Simulation summary

| compound | symmetry | method | least direct gap by QSGW [eV] |
|---|---|---|---|
| LaInN₂ | Pna2₁, orthorhombic | QSGW | 2.97 |